HSE06 predicts that MgGeZn2SO3 [No. 25] has a mean distance from S to its 4 nearest neighbours of 2.348 Å. HSE06 predicts that Cu2CdSiTeS3 [Cm] has a mean distance from S to its 4 nearest neighbours of 2.360 Å and a mean distance from Te to its 4 nearest neighbours of 2.609 Å.